Computed values

Crystal  Space group  System  Functional  Remark  Result
Pm-3m HfRu(110) on R-3m B6As(10-11)  -  -  r²SCAN+rVV10  -  shortest nearest-neighbour distance across the interface 2.25 Å; potential step due to the interface dipole -0.61 eV
K2LiOCl  P4/mmm  -  r²SCAN  -  minimum Li–O interatomic distance 1.83 Å; minimum K–O interatomic distance 2.69 Å; minimum K–Cl interatomic distance 3.25 Å
Pd2InBi  P4/mmm  -  r²SCAN  -  Bi 6s PDOS per atom integrated over occupied states 1.9; centroid of the occupied Bi 6s PDOS (E_F = 0) -10.69 eV; Bi 6p PDOS per atom integrated over occupied states 3.0; centroid of the occupied Bi 6p PDOS (E_F = 0) -3.49 eV
CuInSnSe4  I-4  -  r²SCAN+rVV10 and r²SCAN  signs depend on the cell's orientation  piezoelectric stress constant (e14) -0.15 C/m²; piezoelectric stress constant (e15) 0.14 C/m²; piezoelectric stress constant (e31) 0.09 C/m²; piezoelectric stress constant (e36) -0.25 C/m²
orthorhombic NbAgCs2Se4  Fddd  XPS Se 3d signal, reference: 2H-NbSe2, in space group 194  r²SCAN  -  binding energy below the valence band edge 53.06 eV; XPS chemical shift -0.04 eV; initial-state term of the binding energy shift ΔE_B -0.85 eV; screening correction to the initial-state core-level shift 0.80 eV
trigonal Al6NP4As  P3m1  -  HSE06  -  theoretical band-gap energy 1.00 eV
orthorhombic GaNi2Cu2Zr  Imm2  -  PET-OMat-S (machine-learned potential)  -  lowest zone-center optical phonon frequency (negative if imaginary) 53.77 cm-1
tetragonal Ru2MnTa  P4/mmm  -  r²SCAN  -  worst-axis resistivity scaling figure of merit ρ_0 × λ 21.1 ×10⁻¹⁶ Ω m²
α-boron  -  (10-11) surface plane, B-terminated, with B and 2 B beneath  r²SCAN  -  outward relaxation of surface B atoms relative to the slab center -0.16 Å
orthorhombic Ti2CaO4  Cmcm  -  r²SCAN+U  -  mean Ca on-site force constant 155 N/m; mean Ti on-site force constant 263 N/m; mean O on-site force constant 185 N/m
K2CaTa2O7  I4/mmm  -  LDA  -  direction-averaged hole mass m_h (harmonic mean) 1.928 m_0
orthorhombic lead antimonate (Pb2Sb2O7)  Imma  -  r²SCAN+rVV10  -  direction-averaged hole mass m_h (harmonic mean) 1.625 m_0
cubic yttria  -  nearest-neighbor Ca_Y–V_Y pair  r²SCAN  the host may rearrange around Ca_Y–v_Y(-1)  pair binding energy (> 0 is attractive) for (Ca_Y-V_Y) (q = -1) from Ca_Y (q = -1) + V_Y (q = 0) 0.33 eV
rhombohedral AlCu4Ni2  R3m  (11-20) surface plane, 6.4-Å-thick slab  PBEsol  -  spin polarisation in the vicinity of the Fermi level -29.51 %
monoclinic Pt2Pd8Fe  C2/m  -  r²SCAN  -  Fe 3d PDOS per atom integrated over occupied states 6.3; centroid of the occupied Fe 3d PDOS (E_F = 0) -4.07 eV; Pd 4d PDOS per atom integrated over occupied states 9.3; centroid of the occupied Pd 4d PDOS (E_F = 0) -2.77 eV; Pt 5d PDOS per atom integrated over occupied states 9.0; centroid of the occupied Pt 5d PDOS (E_F = 0) -2.99 eV
rhombohedral LaKO2  R-3m  -  r²SCAN  -  main Raman peak position 280 cm-1; percentage share of the strongest Raman line in the spectrum's area 96; Raman efficiency of the strongest peak 250 ×10⁻⁹ per cm per sr; Raman scattering efficiency dS/dΩ summed over all modes 260 ×10⁻⁹ per cm per sr; mean ε_∞ 3.47